Calculated properties

* CaLu2HfO6 (P-1, triclinic): r²SCANh net moment per formula unit 0.00 μB
* L10 GaMn (P4/mmm): DFT (LDA) (remark: not the ground state) magnetic moment 0.00 μB/formula unit
* LiY4RhSi4 (C2/m): DFT (r2SCAN) total spin moment 1.58 μB/formula unit
* MnRu15ZnGe15 (R3, rhombohedral): r²SCANh total magnetic moment 3.04 μB per formula unit
* BaCoN (Pnma, orthorhombic): DFT (r2SCAN) (remark: the magnetic order is undecided) total magnetic moment 1.8 μB per formula unit
* Fr2CsSb (Fm-3m, cubic): r²SCAN+rVV10 magnetic moment 0.00 μB/formula unit
* SrIr3Sn4 (P4/mmm, tetragonal): DFT (r2SCAN) total magnetic moment 0.00 μB per formula unit
* LiMgMnIn14As16 (Fmm2, orthorhombic): r²SCAN+rVV10 magnetic moment 4.08 μB/formula unit
* BaSrFeWO6 (C2, monoclinic): r²SCAN+U total magnetic moment 0.00 μB per formula unit
* BaNi2P2 (I4/mmm, tetragonal): DFT (r2SCAN) total magnetic moment 0.00 μB per formula unit
* cubic Sb2O3: DFT (r2SCAN) total spin moment 0.00 μB/formula unit
* CaV4O8 (Cm, monoclinic): DFT (r2SCAN) total magnetic moment 6.00 μB per formula unit
* NaGeCl3 (R3c, rhombohedral): DFT (r2SCAN) net moment 0.00 μB/formula unit
* KCa7Sn4Se16 (C2/m): HSEsol M_tot per f.u. 0.00 μ_B
* Pb2Hf5N4 (P-3m1, trigonal): r²SCAN+rVV10 total magnetic moment 0.00 μB per formula unit
* Ag3VSe4 (Imm2, orthorhombic): DFT-PBEsol M_tot per f.u. 0.46 μ_B
* CsBAsO4F (P213, cubic): HSEsol total spin moment 0.00 μB per formula unit
* Heusler Pd2TiSn (Fm-3m): vdW-DF-cx total spin moment 0.00 μB/formula unit
* Li2CuZn (Fm-3m): DFT (r2SCAN) magnetic moment per formula unit 0.00 μB
* Nb14Al6BC7 (P63/m, hexagonal): DFT (r2SCAN) M_tot per f.u. 0.00 μ_B
* Sr2LaGe3O9 (P-3m1, trigonal): r²SCAN+rVV10 magnetic moment 0.00 μB per formula unit
* SrHgO2 (Pnnm, orthorhombic): DFT (r2SCAN) total spin moment 0.00 μB per formula unit
* HfO (Fm-3m, cubic): DFT (r2SCAN) total spin moment 0.00 μB/formula unit
* Ni6CoPt (P-6m2, hexagonal): DFT (LDA) total magnetic moment 5.74 μB/formula unit
* Mn5Co6Si (Immm, orthorhombic): BEEF-vdW total spin moment 20.99 μB per formula unit
* Tl2C2O5 (C2, monoclinic): DFT (r2SCAN) net magnetic moment 0.00 μB per formula unit
* HfMn4P2 (P42/mnm, tetragonal): DFT (r2SCAN) total spin moment 0.00 μB/formula unit
* Sc5Co4Ga (P4/mmm): DFT (r2SCAN) (remark: other calculations of this phase find no net moment) total magnetic moment 1.45 μB per formula unit
* AgGa2Ge2As5 (C2, monoclinic): DFT (r2SCAN) total spin moment 0.00 μB per formula unit
* Ba2Bi2O5 (Pmn21, orthorhombic): r²SCAN+rVV10 net moment 0.00 μB/formula unit
* MgSb (P4/nmm): DFT (r2SCAN) net moment per formula unit 0.00 μB
* Zr5Sn3Si (P63/mcm, hexagonal): DFT (r2SCAN) total spin moment 0.00 μB per formula unit